Calculated properties

crystal & space group & functional & result \\
\hline
KTlF2 & Fm-3m & r2SCAN meta-GGA & wavenumber of the softest optical phonon 51 cm-1; width of the range with a negative dielectric constant within the 30–330 cm⁻¹ window 209 cm-1 \\
α-sodium hydroxide & - & r²SCAN+rVV10 & wavenumber of the softest optical phonon -325 cm-1; maximum zone-center phonon frequency with LO-TO splitting 3793 cm-1 \\
AcGaO3 & R3m & r²SCAN+rVV10 & wavenumber of the softest optical phonon -106 cm-1; maximum zone-center phonon frequency with LO-TO splitting 757 cm-1 \\
KNa$_{2}$AgBr$_{4}$ (potassium sodium silver bromide) & P4/mmm & r²SCAN+rVV10 & wavenumber of the softest optical phonon 27 cm-1; maximum zone-center phonon frequency with LO-TO splitting 222 cm-1; vibrational frequency of silver moving in phase with its own copies 34 cm-1 \\
lithium boron nitride & C2/m & r²SCAN+rVV10 & wavenumber of the softest optical phonon 88 cm-1; maximum zone-center phonon frequency with LO-TO splitting 1838 cm-1; total width of the hyperbolic bands 560 cm-1 \\
Li$_{7}$Ir$_{2}$Pb intermetallic & Cmmm & r2SCAN meta-GGA & wavenumber of the softest optical phonon -34 cm-1; maximum zone-center phonon frequency without the nonanalytic correction 441 cm-1 \\
tin dioxide & C2/m & r²SCAN+rVV10 & wavenumber of the softest optical phonon 107 cm-1; maximum zone-center phonon frequency with LO-TO splitting 772 cm-1; total width of the hyperbolic bands 433 cm-1 \\
TaCO4 & Cmmm & r²SCAN+D4 & wavenumber of the softest optical phonon 53 cm-1; maximum zone-center phonon frequency with LO-TO splitting 1805 cm-1; total width of the hyperbolic bands 755 cm-1; lowest IR-active phonon frequency 121 cm-1 \\
NaLiCl2 & Fd-3m & r²SCAN+rVV10 & wavenumber of the softest optical phonon 99 cm-1; lowest IR-active phonon frequency 169 cm-1; width of the range with a negative dielectric constant within the 30–330 cm⁻¹ window 115 cm-1 \\
LiAsF6 & R-3 & r²SCAN+rVV10 & wavenumber of the softest optical phonon 126 cm-1; maximum zone-center phonon frequency with LO-TO splitting 759 cm-1; vibrational frequency of lithium moving in phase with its own copies 343 cm-1 \\
Y$_{2}$O$_{2}$(C$_{4}$O$_{4}$) & C2/m & r²SCAN+rVV10 & wavenumber of the softest optical phonon 96 cm-1; maximum zone-center phonon frequency with LO-TO splitting 1859 cm-1; total width of the hyperbolic bands 495 cm-1; lowest IR-active phonon frequency 98 cm-1 \\
Pb$_{5}$Po$_{3}$Se$_{2}$ & R$\bar{3}$m & r²SCAN+rVV10 & wavenumber of the softest optical phonon 19 cm-1; maximum zone-center phonon frequency with LO-TO splitting 137 cm-1 \\
KCuS (potassium copper sulfide) & Pnma & r²SCAN+rVV10 & wavenumber of the softest optical phonon 23 cm-1; maximum zone-center phonon frequency with LO-TO splitting 432 cm-1; vibrational frequency of copper moving in phase with its own copies 181 cm-1 \\
TaBO4 & I41/amd & r²SCAN+rVV10 & wavenumber of the softest optical phonon 155 cm-1; maximum zone-center phonon frequency with LO-TO splitting 1171 cm-1; total width of the hyperbolic bands 452 cm-1; lowest IR-active phonon frequency 296 cm-1 \\
demicheleite-(Br) (BiSBr) & Pnma & r²SCAN+rVV10 & wavenumber of the softest optical phonon 28 cm-1; maximum zone-center phonon frequency with LO-TO splitting 304 cm-1 \\
Tl$_{2}$SnSb$_{2}$Se$_{6}$ & P$\bar{3}$ & r²SCAN+rVV10 & wavenumber of the softest optical phonon 30 cm-1; maximum zone-center phonon frequency with LO-TO splitting 244 cm-1; vibrational frequency of thallium moving in phase with its own copies 44 cm-1 \\